BeCd3Te4 (P-43m), antisite tellurium on the cadmium sublattice | r2SCAN+rVV10 with HSE06 band edges (remark: further charges may be stable) | ZPL for capture of a valence-band hole (initial charge state -2): 1.28 eV | lattice reorganization energy λ (h⁺ capture, initial q = -2): 0.32 eV | average vibrational quantum for hole capture by a center of charge -2: 15 meV | classical activation energy for non-radiative capture of a hole by the defect with charge -2: 0.73 eV | emission maximum assuming radiative hole capture by a center of charge -2: 0.96 eV | spectral width of the emission at T = 300 K (h⁺ capture, initial q = -2): 0.31 eV
Bi3GaSe6 (Cmc21) | r2SCAN+rVV10 | density of states effective mass for electrons: 0.60 m_0 | conduction band effective density of states N_c at 300 K: 1.2e+19 cm⁻³ | energy difference between the first and second conduction bands: 0.00 eV | hole effective mass m_p*: 1.1 m_0 | hole DOS effective mass: 1.5 m_0 | effective valence band density of states (300 K): 4.4e+19 cm⁻³
RuSeTe (100) surface (P21/c), film 12.3 angstroms in thickness | MGGAC | E_vac − E_CBM: 4.02 eV
Ca3N8Ta3W (R-3m) | r²SCAN | stiffness matrix element C11: 426 GPa | stiffness matrix element C12: 92.2 GPa | stiffness matrix element C13: 95.1 GPa | stiffness matrix element C33: 338 GPa | stiffness matrix element C44: 116 GPa | stiffness matrix element C14: -20.4 GPa
LaCoCuSi2 (P4/nmm) | LAK | average DOS within approximately ±0.4 eV of the Fermi level: 0.601 states/eV per atom
Al2In3La3 (Cmcm) | r²SCAN | density of electronic states at ε_F: 0.33 per eV per atom
CoFe5MnNi5 (Cm) | HSE | magnetization M: 2.02 μ_B/atom
InGaZnO4 (P2/m), Mn migration by the interstitial mechanism, ordered crystalline, charge +3, unpaired electrons: 4 | HSE (remark: In r2SCAN a form with the displaced host atom further from the guest, or the host further rearranged, lies up to 0.1 eV below the lowest compact form) | migration energy along [0 1 0]: 1.18 eV
Ag2InZr2 (Cmmm) | r²SCAN | ΔH_f: -0.18 eV/atom
C2TeTh2 (C2/c) | r²SCAN | ΔH_f: -0.92 eV/atom
BiNpPd (F-43m) | r2SCAN+rVV10 | ΔH_f: -0.72 eV/atom
HKNa2O2 (I4mm), oxygen self-interstitial, under the most favorable growth conditions for the defect | r2SCAN with HSE06 band edges (remark: further charges may be stable) | energy of defect formation with the Fermi level at the gap centre: 0.90 eV
BaInGaF6 (P3m1) | r²SCAN | E_hull: 43 meV atom⁻¹ | cohesive energy E_c: 4.51 eV/atom | crystallographic density D_x: 5.39 g cm⁻³
Ru (10-10)/GeSe (100) interface | r2SCAN+rVV10 | shortest film–substrate distance: 2.36 Å | interfacial dipole: 0.928 eV
BeCdS2 (P-4m2) | HSE | computed E_g: 3.23 eV
Cu6P5Sr2 (I4/mmm) | r²SCAN | ħω_p,a: 3.2 eV | plasma energy along the c axis: 2.7 eV